Formula, Space group, Case, Functional, Result
Ag5Al7, Pmm2, -, r²SCAN, mean atomic volume 16.4 Å^3/atom
KLi2CeSb2, P-3m1, -, r²SCAN+rVV10, electron mass m* in the basal (ab) plane 1.2 m_0; me*[001] 1.8 m_0
Ta3Tl, P4/mmm, at a pressure of 3 GPa, vdW-DF3-opt1, lowest optical phonon frequency at Γ (imaginary shown as negative) 109.2 cm-1
ZrTaC2(010), C2/m, 4.8 Å thick film, MACE-MPA-0 (machine-learned potential), surface energy σ 3.13 J/m^2